Computed values

r²SCAN+U run on MgMn2GaO6 (P1), at 600 K finished: median heat-carrier MFP = 19 nm, median heat-carrier speed = 4.1 km/s, thermal-conductivity-weighted median phonon lifetime = 3.8 ps
HSE06 hybrid DFT run on Ba3Ga2Sn4 (C2/m) finished: computed energy gap = 0.00 eV
r2SCAN meta-GGA run on HfSc3Ga4Sb4 (I4mm, No. 107) finished: density ρ = 6.812 g/cm3, average nearest-neighbor distance = 2.860 Å, lattice parameter a = 5.702 Å, lattice parameter c = 16.18 Å, mean Sc-site bond distance (CN = 9) = 2.999 Å
HSE06 hybrid DFT run on C32H26F10N2O4 (P-1, No. 2) finished: computed energy gap = 4.06 eV
r²SCAN + SOC run on barium tetragermanate-type BaSi4O9 (P321, No. 150), hole carriers finished: Seebeck coefficient (1e+18 cm⁻³ doping, 600 K) = 740 μV/K, Seebeck coefficient (1e+19 cm⁻³ doping, 600 K) = 542 μV/K, Seebeck coefficient (1e+20 cm⁻³ doping, 600 K) = 344 μV/K, Seebeck coefficient (1e+21 cm⁻³ doping, 600 K) = 152 μV/K
r2SCAN meta-GGA run on Zr2Pt2AlSb (I-42d, No. 122) (remark: signs depend on the cell's orientation) finished: 41 component of the linear electro-optic tensor r = -0.25 pm/V, 63 component of the linear electro-optic tensor r = -0.18 pm/V
r2SCAN meta-GGA run on La5Pd2Ge (I4/mcm, No. 140) finished: Pd-site V_zz = -6.25 ×10²¹ V/m², asymmetry parameter of the electric field gradient at Pd = 0.09, absolute value of the nuclear quadrupole coupling constant of palladium = 99.8 MHz, Pd NQR frequency ν_NQR (highest line) = 29.9 MHz, Ge-site V_zz = -3.00 ×10²¹ V/m², asymmetry parameter of the electric field gradient at Ge = 0.00
r²SCAN with HSE06 band edges run on CaMgB14 (Imma, No. 74), boron monovacancy (V_B), Wyckoff position 8h (0, 0.14, 0.38) finished: unpaired electron number in the q = +3 state = 0.00, unpaired electron number in the q = +2 state = 1, unpaired electron number in the q = +1 state = 2, unpaired electron number in the q = -2 state = 1
r²SCAN+rVV10 run on Sc4AsTe3 (I4/mmm), (100) surface finished: E_vac − E_F = 3.17 eV
HSE06 hybrid DFT run on Tl2TcCl4F2 (C2/m, No. 12) finished: computed energy gap = 2.75 eV
r²SCAN+U run on Fe4O5 (Cmcm, No. 63) finished: modulus of elasticity in shear = 65 GPa, Young's modulus E = 176 GPa
r²SCAN+rVV10 run on SrF2(110) [Fm-3m]/CuInS2(101) [I-42d] interface, lattice match 2 finished: work of separation (WoS) = 0.470 J m⁻², shortest distance across the interface = 2.08 Å, interface dipole Δ = -1.20 eV
r²SCAN+U run on Cs2AgNpI6 (P-3m1, No. 164) finished: Cs-site V_zz = 0.99 ×10²¹ V/m², asymmetry parameter of the electric field gradient at Cs = 0.00, absolute value of the nuclear quadrupole coupling constant of cesium = 0.082 MHz, Cs NQR frequency ν_NQR (highest line) = 0.018 MHz, Ag-site V_zz = 1.41 ×10²¹ V/m², asymmetry parameter of the electric field gradient at Ag = 0.00
r2SCAN meta-GGA run on barium gallate (BaGa2O4) (Cmc21, No. 36) finished: convex hull distance ΔE_hull = 0.0 meV atom⁻¹, E_coh = 5.18 eV per atom, density ρ = 5.29 g/cm3
mBEEF run on AgSbS (Pnma, No. 62) finished: effective mass of electrons = 0.09 m_e
r2SCAN meta-GGA run on Na2Ca3Si6O16 (P-1, No. 2) finished: modulus of elasticity in shear = 39.6 GPa, Young's modulus E = 101 GPa, Poisson's ratio = 0.27, density ρ = 2.74 g/cm3, modulus of hydrostatic compression = 71.1 GPa, elastic anisotropy index Aᵁ = 0.73
r2SCAN meta-GGA run on Mg2MnSc3S8 (C2/m) finished: atomic volume = 21.1 Å3/atom
r²SCAN+U run on Ag5Ni2F12 (C2/m, No. 12) finished: valence-band hole effective mass at an angle of 16° to a = 9.5 m_e, b-axis hole mass m_h,b = 13 m_e, hole effective mass at 16° from the normal to the ab plane = 31 m_e
PET-OMAD-S (machine-learned potential) run on Zr4V3CrGe4 (C2/m) finished: wavenumber of the lowest-lying optical phonon at the Brillouin zone centre (negative if imaginary) = -103.2 cm-1
r2SCAN meta-GGA run on MnNi2InN (P4/mmm, No. 123) finished: unscreened plasma energy of the conduction electrons = 3.24 eV, lowest bulk plasmon energy = 14.44 eV, solar absorptance at zero transmittance = 50 %, visible transmittance T_vis at a film thickness of 10 nm = 30 %, bandwidth of hyperbolic dispersion = 0.00 eV, mean interband ε″ (800–2500 nm) = 24
MACE-MPA-0 (machine-learned potential) run on Si4S7O (P1, No. 1), keeping the Ge4S7O lattice finished: wavenumber of the lowest-lying optical phonon at the Brillouin zone centre (negative if imaginary) = 35.75 cm-1
r2SCAN meta-GGA run on CeNdN2 (R-3m, No. 166) finished: DOS at the Fermi level = 0.52 per eV per atom
GGA-PBEsol run on Ta2Cr3Mn (Cmmm, No. 65) finished: DOS within ~0.4 eV of E_F = 0.868 states/eV per atom, ΔE_mix vs. Cmmm Cr5Mn and Cmmm Ta5Mn = 51.84 meV atom⁻¹
r2SCAN meta-GGA run on SrNiPdAs2 (P4/nmm) finished: DOS at the Fermi level = 0.56 per eV per atom